First-principles data

Task: estimate the MACE-MPA-0 (machine-learned potential) result for SnZrCa2N4 (space group P2/m, No. 10).
Answer: volume of the conventional unit cell (Z = 1) 107.8 Å³

Q: What does DFT-PBE give for Zn3Cd4SeTe6 (space group R3m, No. 160)?
A: The volume of the conventional unit cell (hexagonal axes) is 1364 Å³ and the number of atoms in the cell is 42.

Task: estimate the DFT-r2SCAN result for AuYbAs (space group P-62m, No. 189).
Answer: volume of the conventional unit cell (9 atoms) 185.8 Å³

Q: What does PET-OMAD-S (machine-learned potential) give for Nb4Pb3Ca3S16 (space group C2/m, No. 12)?
A: The volume of the conventional unit cell (52 atoms) is 1338 Å³.

Q: What does DFT (LDA) give for Ni4W (space group I4/mmm, No. 139)?
A: The volume of the conventional unit cell (Z = 2) is 111.5 Å³.

Task: estimate the DFT-PBE result for Tb2HfB6 (space group P6/mmm).
Answer: volume of the conventional unit cell 102.8 Å³ and number of atoms in the cell 9

Task: estimate the DFT-PBEsol result for Ga3In2P5 (space group C2, No. 5).
Answer: volume of the conventional unit cell 441.0 Å³ and number of formula units Z 2

Q: What does DFT-r2SCAN give for Na2AgPS4 (space group P21)?
A: The volume of the conventional unit cell (Z = 2) is 348.8 Å³ and the volume per atom is 21.80 Å³.

Q: What does DFT-HSE06 give for NaNbRhIn (space group F-43m)?
A: The volume of the conventional unit cell (Z = 4) is 269.7 Å³ and the volume per atom is 16.86 Å³.

Q: What does optB88-vdW give for Nb2Ni3Co (space group R-3m)?
A: The volume of the conventional unit cell (hexagonal axes) is 232.8 Å³, the number of formula units Z is 3 and the volume per atom is 12.93 Å³.

Q: What does r2SCAN+rVV10 give for ReAu2Cl6 (space group C2/m, No. 12)?
A: The volume of the conventional unit cell (Z = 2) is 439.9 Å³ and the volume per atom is 24.44 Å³.

Task: estimate the DFT-PBEsol result for Ir2MgO4 (space group Fd-3m, No. 227).
Answer: volume of the conventional unit cell 649.2 Å³ and number of atoms in the cell 56

Task: estimate the DFT (LDA) result for Zn5CdSe2Te4 (space group P3m1, No. 156).
Answer: volume of the conventional unit cell (Z = 1) 317.3 Å³

Q: What does DFT-r2SCAN give for CsBH4S4 (space group P4/n)?
A: The volume of the conventional unit cell is 386.8 Å³, the number of atoms in the cell is 20 and the volume per atom is 19.34 Å³.

Q: What does PET-MAD-S 1.6 (machine-learned potential) give for η-Hf3N2?
A: The volume of the conventional unit cell (hexagonal axes) is 207.1 Å³ and the number of formula units Z is 3.

Task: estimate the DFT-r2SCAN result for Ag3Mg4 (space group I4/mmm, No. 139).
Answer: volume of the conventional unit cell 259.2 Å³ and number of atoms in the cell 14

Q: What does optB86b-vdW give for ferroelectric sodium nitrite?
A: The volume of the conventional unit cell (Z = 2) is 105.5 Å³.

Task: estimate the DFT-PBEsol result for CdZnZr4S (space group P-1, No. 2).
Answer: volume of the conventional unit cell 278.1 Å³, number of formula units Z 2 and volume per atom 19.86 Å³

Q: What does DFT-PBEsol give for LiBa2AgP2 (space group P-6m2)?
A: The volume of the conventional unit cell is 148.9 Å³ and the number of atoms in the cell is 6.

Task: estimate the SevenNet-l3i5 (machine-learned potential) result for ZnMg2O3 (space group Immm, No. 71).
Answer: volume of the conventional unit cell 118.1 Å³ and number of atoms in the cell 12

Q: What does DFT-PBEsol give for Ge7C (space group P-43m, No. 215)?
A: The volume of the conventional unit cell (8 atoms) is 160.0 Å³.

Task: estimate the DFT-HSE06 result for Ge3Si6C (space group R3m).
Answer: volume of the conventional unit cell (hexagonal axes, 30 atoms) 565.7 Å³

Task: estimate the DFT-PBE result for Pd4FeLa (space group Cmmm, No. 65).
Answer: volume of the conventional unit cell (Z = 2) 220.8 Å³

Task: estimate the optB88-vdW result for CdTlNaS2 (space group C2/m, No. 12).
Answer: volume of the conventional unit cell 520.3 Å³ and number of formula units Z 4